At the PBEsol level, tetragonal HfTaO4 [P4/mmm, no. 123] shows a unit-cell volume of 62.56 Å³, a number of formula units Z of 1 and a volume per atom of 10.43 Å³.

According to SevenNet-0 (machine-learned potential), GdY3O4F4 [Cm] has a unit-cell volume (24 atoms) of 328.5 Å³ and a volume per atom of 13.69 Å³.

According to HSE06, cubic ZrTl6 [Fm-3m, no. 225] has a unit-cell volume of 788.7 Å³, a number of atoms in the cell of 28 and a volume per atom of 28.17 Å³.

At the r²SCAN+rVV10 level, Pb2S [Pmmn] shows a unit-cell volume (78 atoms) of 2166 Å³ and a volume per atom of 27.77 Å³.